crystal & symmetry & case & theory & cutoff frequency for 50% of the phonon heat transport [cm^-1] & cutoff frequency for 90% of the phonon heat transport [cm^-1] \\
\hline
AlCrW2O8 & P2/c & at 300 K & r²SCAN+U & 74 & 230 \\
Ba3MnUS6 & R-3c & at 600 K & r²SCAN+rVV10 & 35 & 109 \\
O8 V3 Zn1 & Iba2 & temp. 600 K & r²SCAN+U & 52 & 295 \\
Mo1 Se2 Te2 W1 & P-6m2 & temp. 300 K & r²SCAN+rVV10 & 62 & 101 \\